crystal & symmetry & functional & result \\
\hline
C$_2$H$_6$O$_2$S & Cmcm & r2SCAN+rVV10 shifted to the HSE06 gap & static refractive index n(0) 1.59; optical dielectric constant 2.54; refractive index at a wavelength of 589 nm 1.61; Δn (long-wavelength limit) 0.038; birefringence at 589 nm 0.039; Abbe number V$_d$ 70 \\
TcI3Br & P21/m & r2SCAN+rVV10 shifted to the HSE06 gap & static refractive index n(0) 3.02; optical dielectric constant 9.12; refractive index at a wavelength of 589 nm 3.58; Δn (long-wavelength limit) 0.334; birefringence at 589 nm 0.324; direct absorption edge (α = 1 μm⁻¹) 1.25 eV \\